Computed values

Q: What does Stillinger-Weber (force field) give for Cd2HgZn3Se6 (P3m1) (remark: without LO-TO splitting)?
A: The highest zone-center phonon frequency is 321 cm-1.

Task: estimate the r2SCAN meta-GGA result for YWN3 (R3c).
Answer: refractive indices for light polarised (across c) 3.433 and refractive indices for light polarised (along c) 2.988